Calculated properties

According to r²SCAN, trigonal calcium bismuth iridium oxide (CaBiIrO$_{6}$) (P$\bar{3}$1c) has an average volume per atom of 13.3 Å³/atom.